Calculated properties

| Compound | Space group | Functional | Result |
|---|---|---|---|
| In$_{2}$Bi | P6$_{3}$/mmc | r²SCAN+rVV10 | resistivity–mean free path product along the worst axis 13.8 ×10⁻¹⁶ Ω m² |
| YNi$_{6}$Ga$_{4}$ | P-6m2 | r²SCAN | resistivity–mean free path product along the worst axis 14.9 ×10⁻¹⁶ Ω m² |
| La2Co2AlC | Immm | r²SCAN | resistivity–mean free path product along the worst axis 30.7 ×10⁻¹⁶ Ω m² |
| IrPt$_{4}$Cu$_{3}$ | I4/mmm | r²SCAN | resistivity–mean free path product along the worst axis 20.6 ×10⁻¹⁶ Ω m² |
| Ti$_{4}$Pd$_{5}$Cu | P4/mmm | r²SCAN | resistivity–mean free path product along the worst axis 38.6 ×10⁻¹⁶ Ω m² |
| Yb$_{4}$O$_{4}$Se$_{3}$ | C2/m | r²SCAN | resistivity–mean free path product along the worst axis 149 ×10⁻¹⁶ Ω m²; spin polarisation of the current 51 % |
| BaAl | P6$_{3}$/mmc | r²SCAN+rVV10 | resistivity–mean free path product along the worst axis 108 ×10⁻¹⁶ Ω m² |
| Zr$_{3}$Te | I-4 | r²SCAN | resistivity–mean free path product along the worst axis 53.9 ×10⁻¹⁶ Ω m² |